r2SCAN gives Ba2BiAlO6 (space group #225) a magnetic moment per formula unit of 0.00 μB.
r2SCAN predicts that PuGa4 (space group #74) has a total magnetic moment of 0.00 μB/formula unit.